Simulation summary

Calculations on ScNbO4 [C2/c] with MACE-MPA-0 (machine-learned potential) yield a unit cell volume of 275.0 Å³ and a number of formula units Z of 4.
Calculations on HgZnSTe [P3m1] with Stillinger-Weber (force field) yield a unit cell volume (8 atoms) of 213.2 Å³.
With WC, we obtain for YNiAu4 [F-43m] a unit cell volume (Z = 4) of 442.3 Å³ and a volume per atom of 18.43 Å³.
With r2SCAN, we obtain for Ru₃Sn₄ [R3̄m] a unit cell volume (hexagonal axes) of 386.8 Å³, a number of atoms in the cell of 21 and a volume per atom of 18.42 Å³.
With r²SCAN+rVV10, we obtain for KAuNpTe3 [Cmcm] a unit cell volume (Z = 4) of 764.4 Å³.
With r2SCAN, we obtain for Al₂Pd₃ [Fmmm] a unit cell volume of 286.4 Å³ and a number of formula units Z of 4.
Calculations on Sn2Si3Ge3 [Pm] with HSE06 yield a unit cell volume (8 atoms) of 196.8 Å³.
With PBE, we obtain for La₅Ni₆In₁₁ [Cmmm] a unit cell volume (Z = 2) of 982.5 Å³.
With r2SCAN, we obtain for clinopyroxene MgGeO₃ a unit cell volume of 434.9 Å³ and a number of atoms in the cell of 40.
With PBEsol, we obtain for Pb₂BiTaO₆ [Amm2] a unit cell volume of 332.8 Å³, a number of atoms in the cell of 20 and a volume per atom of 16.64 Å³.
With LDA, we obtain for Pd₃FeZn₂ [P4/mmm] a unit cell volume (6 atoms) of 79.04 Å³.
With Stillinger-Weber (force field), we obtain for ordered HgSe₀.₆Te₀.₄ [R3m] a unit cell volume (hexagonal axes, 30 atoms) of 908.5 Å³.
With PBEsol, we obtain for Ba3Sr3O2S4 [Cm] a unit cell volume of 612.0 Å³ and a number of atoms in the cell of 24.
Calculations on HfNbSi2C4 [P3m1] with PBEsol yield a unit cell volume of 100.2 Å³ and a number of formula units Z of 1.
With r2SCAN, we obtain for CuNbO₄ [P2/c] a unit cell volume of 126.2 Å³ and a number of atoms in the cell of 12.
Calculations on Fr₃At₂IBr₃Cl₃ [Cm] with r2SCAN yield a unit cell volume (Z = 2) of 978.2 Å³.